Computed values

We ran r²SCAN on Pd12P2H5 (P4mm, #99) and found that its total magnetic moment is 0.00 μB per formula unit.